* Ba₂LaNbO₆ (space group R-3): r²SCAN cell volume (hexagonal axes) 485.9 Å³, number of atoms in the cell 30